Calculated properties

compound; symmetry; method; result
C13H14BrNO; P21; r2SCAN+rVV10; "C 2p orbital occupancy per atom 2.8; occupied C 2p band center relative to the valence band maximum -5.23 eV; H 1s orbital occupancy per atom 0.7; occupied H 1s band center relative to the valence band maximum -5.72 eV; O 2p orbital occupancy per atom 4.6; occupied O 2p band center relative to the valence band maximum -3.68 eV"
MnP2S8; P-1; r2SCAN+rVV10; "Mn 3d orbital occupancy per atom 5.3; occupied Mn 3d band center relative to the valence band maximum -3.38 eV; P 3p orbital occupancy per atom 2.8; S 3p orbital occupancy per atom 4.4; occupied S 3p band center relative to the valence band maximum -2.98 eV"
PtIn8O8; Fm-3m; r²SCAN; "Pt 5d orbital occupancy per atom 8.9; occupied Pt 5d band center relative to the valence band maximum -2.41 eV; In 5s orbital occupancy per atom 0.8; occupied In 5s band center relative to the valence band maximum -4.48 eV; In 5p orbital occupancy per atom 1.0; occupied In 5p band center relative to the valence band maximum -3.03 eV"
FeNi14Ru; Amm2; r²SCAN; "Fe 3d orbital occupancy per atom 6.6; band center ε_3d − EF of occupied Fe states -3.48 eV; Ni 3d orbital occupancy per atom 8.8; band center ε_3d − EF of occupied Ni states -2.35 eV; Ru 4d orbital occupancy per atom 7.5; band center ε_4d − EF of occupied Ru states -3.08 eV"
Sc2MgRh2; P4/mbm; r²SCAN; "Sc 3d orbital occupancy per atom 1.8; band center ε_3d − EF of occupied Sc states -2.38 eV; Rh 4d orbital occupancy per atom 8.6; band center ε_4d − EF of occupied Rh states -2.60 eV"
Hf4SnC3; P63/mmc; r²SCAN; "Hf 5d orbital occupancy per atom 2.9; Sn 5s orbital occupancy per atom 1.4; band center ε_5s − EF of occupied Sn states -7.91 eV; Sn 5p orbital occupancy per atom 2.8; band center ε_5p − EF of occupied Sn states -3.43 eV; C 2p orbital occupancy per atom 3.3"
C10H9N3O2S; P-1; r2SCAN+rVV10; "N 2p orbital occupancy per atom 3.5; occupied N 2p band center relative to the valence band maximum -4.13 eV; S 3p orbital occupancy per atom 1.5; occupied S 3p band center relative to the valence band maximum -7.35 eV"
Sr6As2PI3; C2/m; r2SCAN+rVV10; "As 4s orbital occupancy per atom 1.8; occupied As 4s band center relative to the valence band maximum -8.63 eV; As 4p orbital occupancy per atom 5.0; occupied As 4p band center relative to the valence band maximum -0.51 eV; P 3p orbital occupancy per atom 5.0; occupied P 3p band center relative to the valence band maximum -0.62 eV"
ZrPdSb; Pnma; r²SCAN; "Sb 5p orbital occupancy per atom 3.6; band center ε_5p − EF of occupied Sb states -4.23 eV"
NaUZrSe4; Imma; r2SCAN+rVV10; "U 6d orbital occupancy per atom 2.1; U 5f orbital occupancy per atom 3.1; band center ε_5f − EF of occupied U states -0.73 eV; Zr 4d orbital occupancy per atom 2.6; Se 4p orbital occupancy per atom 4.6; band center ε_4p − EF of occupied Se states -3.52 eV"
V2WPd; Cmmm; r²SCAN; "V 3d orbital occupancy per atom 3.9; band center ε_3d − EF of occupied V states -1.61 eV; W 5d orbital occupancy per atom 5.0; band center ε_5d − EF of occupied W states -2.67 eV; Pd 4d orbital occupancy per atom 9.2; band center ε_4d − EF of occupied Pd states -3.69 eV"
ordered ScIn1.5Al0.5; Cmmm; r²SCAN; "Sc 3d orbital occupancy per atom 2.0; band center ε_3d − EF of occupied Sc states -1.56 eV; In 5s orbital occupancy per atom 1.1; band center ε_5s − EF of occupied In states -5.82 eV; In 5p orbital occupancy per atom 2.3; band center ε_5p − EF of occupied In states -3.06 eV"